Simulation summary

C2H9NO6P2 (P-1), holes
functional: r2SCAN+SOC
Seebeck coefficient S at T = 900 K and doping concentration 1e+18 cm⁻³: 781 μV K⁻¹
Seebeck coefficient S at T = 900 K and doping concentration 1e+19 cm⁻³: 582 μV K⁻¹
Seebeck coefficient S at T = 900 K and doping concentration 1e+20 cm⁻³: 384 μV K⁻¹
Seebeck coefficient S at T = 900 K and doping concentration 1e+21 cm⁻³: 188 μV K⁻¹